Calculated properties

Task: estimate the PBEsol+DMFT result for Pt2Ni5 in No. 139.
Answer: electronic heat capacity coefficient γ 88.13 mJ/(mol K²)

Q: What does PBEsol+DMFT give for Y2Ni2Se in No. 166?
A: The electronic heat capacity coefficient γ is 12.765 mJ/(mol K²).

Q: What does PBEsol+DMFT give for LuCu2O4 in No. 88?
A: The electronic heat capacity coefficient γ is 21.280 mJ/(mol K²).

Task: estimate the PBEsol+DMFT result for VCoGe in No. 62.
Answer: electronic heat capacity coefficient γ 4.047 mJ/(mol K²)

Q: What does PBEsol+DMFT give for TlFeS2 in C2/m (remark: not the ground state)?
A: The electronic heat capacity coefficient γ is 7.432 mJ/(mol K²).

Q: What does PBEsol+DMFT give for the Sc2V2O7 (010) surface in No. 12 (thickness t = 8.9 Å)?
A: The electronic heat capacity coefficient γ is 97.36 mJ/(mol K²).

Task: estimate the PBEsol+DMFT result for ZnNiN in No. 123 (constrained to the MgNiN lattice).
Answer: electronic heat capacity coefficient γ 7.815 mJ/(mol K²)

Task: estimate the PBEsol+DMFT result for 1T-VSe2 in P-3m1.
Answer: electronic heat capacity coefficient γ 11.910 mJ/(mol K²)